Simulation summary

formula, symmetry, system, functional, remark, result, measured
Sr2Ca4La, P3m1, -, r²SCAN, -, bulk modulus B_0 17 GPa, -
4H-SiC, -, (H_i + Be_Si) complex, HSE06, -, association energy for Fermi level at the valence band maximum (energy released on pairing) 1.77 eV; association energy for Fermi level in the middle of the gap (energy released on pairing) 3.02 eV; association energy for Fermi level at the conduction band minimum (energy released on pairing) 0.28 eV; association energy for neutral defects (energy released on pairing) 4.11 eV, -
V2OF7, "Cm, monoclinic", -, r²SCAN+U+rVV10, -, electron density-of-states effective mass 12 m_e; effective density of states in the conduction band at 300 K 1.1e+21 cm^-3; energy separation to the next conduction band of the same spin 0.22 eV; energy separation to the opposite-spin conduction band minimum 0.19 eV; valence-band hole effective mass 14 m_e; hole DOS mass m_dh 17 m_e, -
Heusler Ni2TiAl, -, -, r²SCAN, -, G 71.4 GPa; Young's modulus E 189 GPa; Poisson's ratio 0.33; density ρ 6.39 g/cm³; bulk modulus of elasticity 181 GPa; universal elastic anisotropy index 1.0, "density = 6.38 g/cm³ (DO3); Ni2TiAl (phase not stated): Young's modulus = 262.3 GPa (reaction phase in brazed joint, nanoindentation)"
Zr2AgIn, "I4/mmm, tetragonal", -, r²SCAN, -, unscreened free-carrier plasma energy ħω_p 4.56 eV; lowest bare plasma energy over all polarisations 3.15 eV; lowest bulk plasmon energy 12.99 eV; percentage of solar radiation absorbed by an opaque slab 45 %; visible light transmission (VLT) through a 10 nm film 31 %; width of the hyperbolic region 0.00 eV, -
MgCuZn4, "Pmma, orthorhombic", -, r²SCAN, -, plasma energy 7.05 eV; RMS Fermi velocity 10.4 ×10⁵ m/s; ρ_0 × λ 11.0 ×10⁻¹⁶ Ω m²; smallest principal plasma frequency 6.84 eV; largest principal plasma frequency 7.19 eV; electrical resistivity times electron mean free path (ρ·λ) for transport along the best axis 10.2 ×10⁻¹⁶ Ω m², -
Ca2GaSi3, Fmmm, -, r²SCAN, -, average Ca Bader charge 1.35 e; average Ga Bader charge -0.51 e; average Si Bader charge -0.73 e, -
gamma′-TiNi3, -, -, AM05, -, lowest optical phonon frequency at Γ (imaginary shown as negative) 206.9 1/cm, -
Ag8Zn, I4/mmm, -, r²SCAN, -, L* 98; CIELAB a* 0.00; b* coordinate in CIELAB colour space 2; chroma C* 2, -
SrMg(100) (Pm-3m)/Ti9Se2(010) (Pbam), -, -, r²SCAN+rVV10, -, interfacial work of separation 1.73 J/m^2; minimum distance across the interface d_min 2.69 Å; contact potential across the interface -0.56 eV, -
Na2MnSiO4, Pc, -, r²SCAN+U, -, rms vibrational amplitude of Na in the a direction at 298 K 0.129 Å; √⟨u_b²⟩ of Na at 298 K 0.118 Å; rms thermal displacement of Na atoms parallel to c at 298 K 0.117 Å; rms vibrational amplitude of Mn in the a direction at 298 K 0.099 Å; √⟨u_b²⟩ of Mn at 298 K 0.092 Å; rms thermal displacement of Mn atoms parallel to c at 298 K 0.098 Å, -
CsRbK2Au2Sb2, "Pm, monoclinic", (001) in-plane biaxial strain of -1%, HSE06, -, calculated direct band gap 1.597 eV, -
Fe2RhPt6, C2/m, -, r²SCAN, -, log-log slope of magnetic moment versus volume 0.73; bulk modulus of elasticity 241 GPa, -
Sc3As2S, "C2/m, monoclinic", -, r²SCAN+SOC, -, average volume per atom 19.6 Å3/atom, -
Hf2PtCu3, "P4mm, tetragonal", -, r²SCAN, -, imaginary part of the interband dielectric function at 3 eV 15; imaginary part of the interband dielectric function at 5 eV 13, -
In0.375Ga0.625P/In0.3125Al0.6875As0.4375P0.5625 on GaAs(001), -, -, HSE06 with spin–orbit coupling, -, conduction band offset of the second layer with respect to the first layer -0.047 eV; valence band offset of the first layer with respect to the second layer 0.129 eV; calculated E_g(first layer) 1.951 eV; calculated E_g(second layer) 2.034 eV, -
MgTa2O6, P42/mnm, "neutral Ta vacancy, Ta-rich", r²SCAN, -, formation enthalpy 16.05 eV, -
Hf3TeSeS4, -, 2D sheet, rSCAN, -, directional harmonic mean hole mass ⟨1/m_h*⟩⁻¹ 0.263 m_e, -
CH7Ga3O, "P-1, triclinic", "-3.6% (010) biaxial strain, out-of-plane dimension fixed", HSE06+BSE, -, E_b^exc of the direct-exciton ground state 0.972 eV; energy of the first bright exciton 2.589 eV, -
Hf2W3Mn, R-3m, -, HSE06, -, lowest optical phonon frequency at Γ (imaginary shown as negative) 114.8 1/cm, -
1T-HfS2, "P-3m1, trigonal", holes in the valence band, HSE06 with spin–orbit coupling, -, "Seebeck coefficient (1e+18 cm⁻³ doping, 900 K) 702 μV K⁻¹; Seebeck coefficient (1e+19 cm⁻³ doping, 900 K) 504 μV K⁻¹; Seebeck coefficient (1e+20 cm⁻³ doping, 900 K) 308 μV K⁻¹; Seebeck coefficient (1e+21 cm⁻³ doping, 900 K) 133 μV K⁻¹", -
Co2Ir, Cmcm, -, r²SCAN, "metallic, and in good metals electrons carry most of the heat", bulk modulus divided by modulus of rigidity 2.46; longitudinal sound velocity v_L 5.15 km s⁻¹; transverse speed of sound 2.65 km s⁻¹; Debye velocity 2.96 km s⁻¹; Debye temp. 384 K; κ_min 1.1 W m⁻¹ K⁻¹, -
Sr2CuGaO3S, "P4/nmm, tetragonal", -, r²SCAN, -, calculated E_P at the smallest direct gap 0.49 eV, -
BaMg2Si2, "I4/mmm, tetragonal", conduction electrons, HSE06 with spin–orbit coupling, -, "Seebeck coefficient (1e+18 cm⁻³ doping, 300 K) 5 μV K⁻¹; Seebeck coefficient (1e+19 cm⁻³ doping, 300 K) 5 μV K⁻¹; Seebeck coefficient (1e+20 cm⁻³ doping, 300 K) 4 μV K⁻¹; Seebeck coefficient (1e+21 cm⁻³ doping, 300 K) -16 μV K⁻¹", -